Simulation summary

compound  space group  theory  remark  result
Au₃Pd₅Sn₈  Pm  MACE-MPA-0 (machine-learned potential)  -  volume of the unit cell 350.1 Å³; number of formula units Z 1
BaPr₂PdO₅  P4/mbm  r²SCAN  -  volume of the conventional unit cell 276.3 Å³; number of atoms in the cell 18
BiSb₃S₂Te₄  Cm  PBE+D3(BJ)  -  volume of the unit cell (20 atoms) 582.9 Å³; volume per atom 29.14 Å³
KSiO₂H  Cmcm  SevenNet-0 (machine-learned potential)  doubtful: it relaxed to a cell whose proportions differ from the given one's by over 8%  unit cell volume 469.1 Å³; number of formula units Z 4
Li₄Cu₃MnO₈  R3̄m  r2SCAN+U  -  unit cell volume (hexagonal axes, 48 atoms) 413.3 Å³
Ti₃AlGe  Pm3̄m  GGA-PBE  -  cell volume V (Z = 1) 102.1 Å³
ZrSeTe  I2₁2₁2₁  PET-OMat-S (machine-learned potential)  -  volume of the conventional unit cell (12 atoms) 459.0 Å³; volume per atom 38.25 Å³
C₇H₇NO₂Se₄  P2₁/c  rVV10  -  volume of the unit cell (84 atoms) 1083 Å³
LiCu₄As₂  R3̄m  r²SCAN  -  unit-cell volume (hexagonal axes) 310.2 Å³; number of atoms in the cell 21
cubic BaZrO3  Pm-3m  GGA-PBEsol  -  unit-cell volume (5 atoms) 74.57 Å³; volume per atom 14.91 Å³
alpha-FeSi₂  -  r²SCAN  -  volume of the unit cell 36.67 Å³; number of formula units Z 1; volume per atom 12.22 Å³
MgV₂S₅O  Cm  PET-OMAD-S (machine-learned potential)  -  unit cell volume (Z = 2) 338.5 Å³
SnPb₅Si₂  I4̄  r²SCAN  -  volume of the conventional unit cell 555.5 Å³; number of atoms in the cell 16
CaAuZn  Pnma  r²SCAN  -  unit cell volume (12 atoms) 253.2 Å³
CdAsP  I2₁2₁2₁  r²SCAN  -  conventional cell volume (Z = 4) 286.5 Å³
V₂O₅  P321  r2SCAN+rVV10  -  unit cell volume 121.1 Å³; number of formula units Z 1
B2 PdCu  Pm-3m  GGA-PBEsol  -  unit cell volume 25.97 Å³; number of atoms in the cell 2
PtInF₆  C2/m  r2SCAN+D3(BJ)  -  cell volume (16 atoms) 225.0 Å³
HfPt₂Se₅Te  P3m1  r2SCAN+rVV10  -  volume of the unit cell (Z = 1) 210.2 Å³
CaMg₂Cu₃  P4/mmm  r2SCAN+SOC  -  volume of the unit cell 104.6 Å³; number of formula units Z 1
MoSSe  P3m1  PET-MAD-S 1.6+D3(BJ) (machine-learned potential)  -  volume of the conventional unit cell 229.9 Å³; number of formula units Z 4; volume per atom 19.16 Å³
Fe₂CoPt  Cmcm  EAM (force field)  -  cell volume V 185.7 Å³; number of atoms in the cell 16
IrCu₂Al  R3m  PET-OMat-S (machine-learned potential)  -  volume of the unit cell (hexagonal axes) 313.6 Å³; number of formula units Z 6; volume per atom 13.07 Å³
PbCdSn₂Se₄  Pmmm  HSE  -  unit-cell volume 213.4 Å³; number of atoms in the cell 8; volume per atom 26.68 Å³
Al₂GaTe₂S₂  Pm  PET-OMat-S (machine-learned potential)  -  cell volume (Z = 2) 371.0 Å³
AgCuO₂  C2/m  r2SCAN+rVV10  -  unit cell volume 92.80 Å³; number of formula units Z 2
MgZnSSe  Pmm2  DFT-LDA  -  cell volume 87.31 Å³; number of formula units Z 1; volume per atom 21.83 Å³
BaPbP  P4/nmm  r²SCAN  -  unit-cell volume 203.6 Å³; number of atoms in the cell 6
SnC  P6₃mc  PET-OMat-S (machine-learned potential)  -  cell volume 131.2 Å³; number of formula units Z 4
MgHgSe2  R3m  GGA-PBEsol  -  volume of the conventional unit cell (hexagonal axes) 329.5 Å³; number of formula units Z 3
Ti₄Ru₃Cu₃  P2₁/m  r²SCAN  -  unit cell volume (Z = 8) 1098 Å³
HfZr₂O₆  Pca2₁  r²SCAN  -  unit-cell volume 406.8 Å³; number of formula units Z 4